{"compound": "CsCl-type CsBr", "experimental value": "zone-centre TO phonon 74 cm⁻¹ (CsCl structure, 300 K, inelastic neutron scattering)", "method": "DFT-HSE06", "Γ-point TO mode frequency [cm-1]": 59.2}
{"compound": "monoclinic MnWO4", "space_group": "P2/c", "method": "r²SCAN+D3", "remark": "D3 may have made this false; the highest polar mode's", "Γ-point TO mode frequency [cm-1]": 833}
{"compound": "zinc-blende GaSb", "experimental value": "zone-centre TO phonon 230 cm⁻¹ (zincblende)", "method": "DFT-PBE", "Γ-point TO mode frequency [cm-1]": 210}
{"compound": "C", "space_group": "Fd-3m", "experimental value": "zone-centre TO phonon 1330 cm⁻¹ (diamond, table mostly at 300 K), zone-centre LO phonon 39.9 THz (diamond, degenerate LO-TO mode)", "method": "B3LYP", "Γ-point TO mode frequency [cm-1]": 1339, "zone-center LO phonon frequency [cm-1]": 1339}